{"compound": "RbLiSO", "space_group": "P3m1, No. 156", "method": "revTPSS", "unit-cell volume (Z = 2) [Å³]": 185.9}